Calculated properties

α-LiAlO2 [R-3m] by r2SCAN -> unit cell volume (hexagonal axes, Z = 3) 95.88 Å³
trigonal Ge3C [P3m1] by LDA -> unit cell volume (4 atoms) 67.43 Å³
rhombohedral ordered Mo1.5W1.5Pt [R32] by HSE06 -> unit cell volume (hexagonal axes, 24 atoms) 369.3 Å³
monoclinic In4(P2S6)3 [P21/c] by revTPSS (remark: it relaxed far from the starting structure) -> unit cell volume (56 atoms) 1566 Å³
tetragonal Ca3In2O6 [I4/mmm] by PBEsol -> unit cell volume (Z = 2) 317.4 Å³, volume per atom 14.43 Å³
trigonal LiCaLaHf3O9 [P3m1] by MACE-MPA-0 (machine-learned potential) -> unit cell volume (15 atoms) 211.1 Å³
monoclinic Rb2Ag2ThO4 [C2/m] by r²SCAN+D4 -> unit cell volume (18 atoms) 347.7 Å³
K2Co(OH)6 [R-3] by r²SCAN+U -> unit cell volume (hexagonal axes, 45 atoms) 427.1 Å³, volume per atom 9.490 Å³
tetragonal GdNi9In2 [P4/mbm] by r2SCAN -> unit cell volume 322.8 Å³, number of formula units Z 2, volume per atom 13.45 Å³
trigonal Zr3Se2Te4 [P-3m1] by LDA -> unit cell volume 235.5 Å³, number of formula units Z 1
orthorhombic Sc2HfS4 [Cmmm] by PBEsol -> unit cell volume (Z = 2) 264.9 Å³
orthorhombic InGaAlAs3 [Imm2] by PBEsol -> unit cell volume (12 atoms) 294.1 Å³, volume per atom 24.51 Å³